DFT-r2SCAN gives CdRhTb4 (F-43m) a shear modulus of 29.1 GPa, a Young's modulus of 75.6 GPa, a Poisson ratio of 0.30, a density of 9.03 g/cm³, a hydrostatic bulk modulus of 62.6 GPa and a universal anisotropy index of 0.00.
DFT-r2SCAN gives ZnRh3Mg4 (I4/mmm) a shear modulus of 56.4 GPa, a Young's modulus of 144 GPa, a Poisson ratio of 0.28, a density of 6.48 g/cm³, a hydrostatic bulk modulus of 110 GPa and a universal anisotropy index of 0.94.
r2SCAN+rVV10 gives TaTe2 (R-3m) a shear modulus of 22.2 GPa, a Young's modulus of 54.9 GPa, a Poisson ratio of 0.23, a density of 8.75 g/cm³, a hydrostatic bulk modulus of 31.9 GPa and a universal anisotropy index of 2.2. Measurements on it find a density of 9.4 g/cm³ (rhombohedral).
r2SCAN+rVV10 gives La3Sb2Te (P-3m1) a shear modulus of 32.4 GPa, a Young's modulus of 82.0 GPa, a Poisson ratio of 0.26, a density of 6.32 g/cm³, a hydrostatic bulk modulus of 58.2 GPa and a universal anisotropy index of 1.9.
r2SCAN+U gives MnBe4O5 (R3m) a shear modulus of 118 GPa and a Young's modulus of 294 GPa.
DFT-r2SCAN predicts that NiFeAs4 (P2/m) has a shear modulus of 85 GPa and a Young's modulus of 209 GPa.
DFT-r2SCAN predicts that Ti5BaN6 (P4/nmm) has a shear modulus of 83 GPa and a Young's modulus of 214 GPa.
DFT-r2SCAN gives InAu4Ag (C2/m) a shear modulus of 17.8 GPa, a Young's modulus of 50.9 GPa, a Poisson ratio of 0.43, a density of 15.5 g/cm³, a hydrostatic bulk modulus of 128 GPa and a universal anisotropy index of 1.4.
DFT-r2SCAN gives FeCoSi (C2/m) a shear modulus of 100 GPa.
DFT-r2SCAN predicts that MgGeWO6 (P-31c) has a shear modulus of 72.5 GPa, a Young's modulus of 186 GPa, a Poisson ratio of 0.28, a density of 6.47 g/cm³, a hydrostatic bulk modulus of 130 GPa and a universal anisotropy index of 0.55.
DFT-r2SCAN gives Fe4NiPt3 (C2/m) a shear modulus of 82.1 GPa, a Young's modulus of 218 GPa, a Poisson ratio of 0.33, a density of 13.5 g/cm³, a hydrostatic bulk modulus of 210 GPa and a universal anisotropy index of 1.0.
DFT-r2SCAN predicts that Ni3MgCa2Ge4 (P-4m2) has a shear modulus of 42.0 GPa, a Young's modulus of 109 GPa, a Poisson ratio of 0.30, a density of 5.49 g/cm³, a hydrostatic bulk modulus of 90.6 GPa and a universal anisotropy index of 0.24.
DFT-r2SCAN gives Co21In2B6 (Fm-3m) a shear modulus of 72 GPa and a Young's modulus of 193 GPa.
DFT-r2SCAN predicts that ZnSbF6 (R-3) has a shear modulus of 21.4 GPa, a Young's modulus of 43.4 GPa, a Poisson ratio of 0.01, a density of 4.33 g/cm³, a hydrostatic bulk modulus of 10.4 GPa and a universal anisotropy index of 4.5.
DFT-r2SCAN gives X2-Er2SiO5 (C2/c) a shear modulus of 67.6 GPa, a Young's modulus of 166 GPa, a Poisson ratio of 0.23, a density of 7.08 g/cm³, a hydrostatic bulk modulus of 97.4 GPa and a universal anisotropy index of 0.65. When Er2SiO5 (C2/c) is measured, the density is 6.8 g/cm³.
r2SCAN+U predicts that VTi6O12 (P-1) has a shear modulus of 84.1 GPa, a Young's modulus of 222 GPa, a Poisson ratio of 0.32, a density of 4.54 g/cm³, a hydrostatic bulk modulus of 204 GPa and a universal anisotropy index of 0.78.
DFT-r2SCAN gives CuTaGe (Pnma) a shear modulus of 83.4 GPa, a Young's modulus of 218 GPa, a Poisson ratio of 0.31, a density of 12.1 g/cm³, a hydrostatic bulk modulus of 186 GPa and a universal anisotropy index of 0.20.
DFT-r2SCAN gives Al6Cd4O12Te (I-43m) a shear modulus of 34 GPa and a Young's modulus of 92 GPa.
DFT-r2SCAN gives Ca4Ag2Zn (R-3m) a shear modulus of 11.8 GPa, a Young's modulus of 31.4 GPa, a Poisson ratio of 0.33, a density of 3.73 g/cm³, a hydrostatic bulk modulus of 31.0 GPa and a universal anisotropy index of 0.34.
r2SCAN+rVV10 gives sodalite-type tetracalcium trialuminate a shear modulus of 34 GPa and a Young's modulus of 93 GPa.
DFT-r2SCAN gives SnGa5La3O14 (P3) a shear modulus of 48 GPa and a Young's modulus of 128 GPa.
r2SCAN+rVV10 predicts that CaCdGe2N4 (Pc) has a shear modulus of 63 GPa and a Young's modulus of 165 GPa.
DFT-r2SCAN gives Ga5CuRh6 (Cmmm) a shear modulus of 89 GPa and a Young's modulus of 234 GPa.
r2SCAN+U gives MnSr3AsF5 (P4/nmm) a shear modulus of 36 GPa and a Young's modulus of 91 GPa.